Simulation summary

With DFT-r2SCAN, we obtain for orthorhombic ThCa2Te4 (Cmmm, orthorhombic) a V/N of 37 Å³ per atom.

With DFT-HSE06, we obtain for α-SnS (Pnma) (at 3 GPa) a calculated energy band gap of 0.9 eV. In experiments on SnS (orthorhombic, Pnma) at ambient pressure, the band gap is 1.08 eV.

Calculations on brannerite-type V2CuO6 (C2/m, monoclinic) with DFT-HSE06 yield an ion-clamped dielectric constant of 5.14, a real part of the refractive index of 2.27, a birefringence of 0.190, a normal-incidence reflectance below the band gap of 0.150 and an electronic polarizability αe of 13.7 Å³ per formula unit.

With DFT-r2SCAN, we obtain for tetragonal MnMgSe2 (P4/mmm, tetragonal) (external pressure of 10 GPa) (remark: not the ground state) a V/N of 18 Å³ per atom.

With DFT (LDA), we obtain for cubic Sc6Y2C (Fm-3m, cubic) a D(E) averaged from about 0.2 eV below to about 0.2 eV above EF of 1.711 states/eV per atom.

Calculations on cubic ZnRhTi2 (Fm-3m, cubic) with DFT-HSE06 yield an incompressibility of 165 GPa.

Calculations on tetragonal Ga4NiSc5 (P4/mmm, tetragonal) with DFT-r2SCAN (remark: metallic, and in good metals electrons carry most of the heat) yield a B/G of 2.32, a longitudinal wave speed cL of 5.22 km/s, a shear wave velocity of 2.73 km/s, an average elastic wave velocity vm of 3.05 km/s, a θ_Debye of 347 K and a κL,min of 0.86 W/m·K.

Calculations on a CoGe (100) contact to HfSe2 (0001) with r2SCAN+rVV10 with HSE06 band edges (remark: this method failed a lab check: a barrier's change between two metals on one substrate) yield a barrier height ΦBn of 0.18 eV and a barrier height ΦBp of 0.82 eV.

With DFT-r2SCAN, we obtain for cubic VCa6O8 (Fm-3m, cubic) a V/N of 14 Å³ per atom.

Calculations on tetragonal In6Rh (P4/mmm, tetragonal) (in the unit cell of NiIn6) with DFT (LDA) yield a D(E) averaged from about 0.2 eV below to about 0.2 eV above EF of 0.480 states/eV per atom.

Calculations on La12AgAl3 (P4/mmm) with DFT-r2SCAN yield a mass per unit volume of 6.21 g/cm³.

Calculations on monoclinic Ag4Rb2S3 (C2/m, monoclinic) with DFT-r2SCAN yield an Ag–S nearest-neighbor distance of 2.48 Å and a Rb–S nearest-neighbor distance of 3.32 Å.

Calculations on hexagonal SiO2 (P6_222, hexagonal) (uniaxial [0001] strain of +1.6%) with DFT (LDA) yield a conduction-band effective mass of 0.53 mₑ. Experimentally, SiO2 (amorphous) has an electron mass of 0.5 m_e (film, tunnelling effective mass, thermally grown thin oxide, Fowler-Nordheim tunnelling).

With r2SCAN+rVV10, we obtain for Sn5GeTe7 (C2/m) a formation energy of -0.2 eV/atom.

With DFT-r2SCAN, we obtain for ZrTiGe (P-62m) a Zr 4d partial density of states at the Fermi level per eV per Zr atom of 0.62, a Ti 3d partial density of states at the Fermi level per eV per Ti atom of 0.85, a Ge 4s partial density of states at the Fermi level per eV per Ge atom of 0.008 and a Ge 4p partial density of states at the Fermi level per eV per Ge atom of 0.085.

Calculations on monoclinic Cu3LiK2F12 (C2, monoclinic) with DFT-r2SCAN yield a hull distance of 25 meV per atom, a cohesive energy of 3.59 eV/atom and a mass per unit volume of 3.34 g/cm³.

With r2SCAN+rVV10, we obtain for rhombohedral CmHCl2 (R3m, rhombohedral) a one-dimensional rms displacement of Cm at 298 K of 0.088 Å, a H RMS displacement per axis at 298 K of 0.148 Å and a Cl RMS displacement per axis at 298 K of 0.108 Å.

Calculations on Li3CaZn8 (P3m1) with DFT-r2SCAN yield a bare plasma frequency ωpl of 4.16 eV, an rms band velocity at the Fermi level of 5.80 ×10⁵ m/s, a ρλ of 18.9 ×10⁻¹⁶ Ω m², a minimum plasma frequency of 4.09 eV, a ħω_p (max) of 4.31 eV and a resistivity–mean free path product along the best axis of 17.8 ×10⁻¹⁶ Ω m².

With r2SCAN+rVV10, we obtain for a Mg3P2 (110)/KTbS2 (10-14) stack an ideal work of separation of 0.86 J/m2, a shortest nearest-neighbour distance across the interface of 2.50 Å and a dipole-induced potential shift at the interface of 1.17 eV.

Calculations on triclinic C13H21ClO4 (P-1, triclinic) with r2SCAN+rVV10 yield a hull distance of 139 meV per atom, a cohesive energy of 4.49 eV/atom and a mass per unit volume of 1.39 g/cm³.

With DFT-r2SCAN, we obtain for the (110) surface of Ba5Ir2O10 (C2221) (ending in half a plane of Ba4O2 over O) a surface relaxation Δz of the outer O atoms (relative to the slab center, outward positive) of 0.05 Å.

With G0W0 from r2SCAN, with spin-orbit coupling where it matters, averaged at 300 K, over all directions, we obtain for cubic BaZrO3 (Pm-3m) a direction-averaged hole mass from G0W0 of 1.96 mₑ.

Calculations on tetragonal Fe4NbZr5 (P4/mmm, tetragonal) with DFT-r2SCAN yield a ρ × λ (worst axis) of 61.2 ×10⁻¹⁶ Ω m².

With DFT-r2SCAN, we obtain for monoclinic AuRuY4 (C2/c, monoclinic) an Y–Ru nearest-neighbor distance of 2.73 Å and an Y–Au nearest-neighbor distance of 3.00 Å.